Simulation summary

| formula | symmetry | functional | result |
|---|---|---|---|
| In2Cu2PtPdTi2 | #115 | DFT (r2SCAN) | E_hull 33 meV atom⁻¹; atomization energy per atom 4.43 eV per atom; total density of states (TDOS) at EF 0.47 per eV per atom; unrenormalised electronic heat capacity coefficient 8.96 mJ/(mol K²); mass density 9.93 g/cm3; SOC-corrected formation energy -0.464 eV per atom |
| W3V2Ti2 | #166 | DFT (r2SCAN) | E_hull 22 meV atom⁻¹; atomization energy per atom 6.13 eV per atom; total density of states (TDOS) at EF 0.87 per eV per atom; unrenormalised electronic heat capacity coefficient 14.35 mJ/(mol K²); mass density 11.53 g/cm3; SOC-corrected formation energy -0.032 eV per atom |
| MoRb2S4 | #62 | r2SCAN+rVV10 | heat capacity Cv at 50 K 75.6 J/(mol K); heat capacity Cv at 100 K 115.5 J/(mol K); heat capacity Cv at 200 K 146.3 J/(mol K); heat capacity Cv at 298 K 158.9 J/(mol K); heat capacity Cv at 600 K 170.1 J/(mol K); heat capacity Cv at 1000 K 172.9 J/(mol K) |
| La3Ga3Ge | Imm2 | DFT (r2SCAN) | E_hull 58 meV atom⁻¹; atomization energy per atom 4.26 eV per atom; total density of states (TDOS) at EF 0.61 per eV per atom; unrenormalised electronic heat capacity coefficient 10.01 mJ/(mol K²); mass density 6.33 g/cm3 |